DFT results

ScAl₂N₃ (I-4m2, no. 119); WC (remark: without LO-TO splitting); highest zone-center phonon 748 cm⁻¹
SrCaAg₂Sb₂ (P-3m1, no. 164); r²SCAN+rVV10; elastic constant (C11) 127 GPa; elastic constant (C12) 50.2 GPa; elastic constant (C13) 24.4 GPa; elastic constant (C33) 58.7 GPa; elastic constant (C44) 27.3 GPa; elastic constant (C14) 5.8 GPa
Tl₃Zn₂SnF₉ (P-3m1, no. 164); HSE06; calculated band gap 3.90 eV
V3OF11 (P21); r²SCAN+U+rVV10; calculated least direct gap 1.84 eV
Ca₄Ag₃F₁₂ (Im-3, no. 204); r2SCAN; mean Bader basin volume (Ag) 18.9 Å³; mean Bader basin volume (Ca) 11.7 Å³; mean Bader basin volume (F) 15.8 Å³
Au₂BrI (P-42₁m, no. 113), -1% uniaxial strain along [110]; HSE06+D3(BJ); lowest optical phonon at the zone centre (negative if imaginary) 23.21 cm⁻¹
La8Co2Ag3 (C2/m); r2SCAN; electrons per atom (filled shells, La 5d) 2.3; band centre from the Fermi level (filled shells, La 5d) -1.38 eV; electrons per atom (filled shells, La 4f) 0.2; band centre from the Fermi level (filled shells, La 4f) -1.32 eV; electrons per atom (filled shells, Co 3d) 7.9; band centre from the Fermi level (filled shells, Co 3d) -1.72 eV
amorphous W₅₀Ta₂₄B₂₆; r2SCAN (remark: a learned potential made the glass; not converged); thermopower at 300 K 0.0 μV/K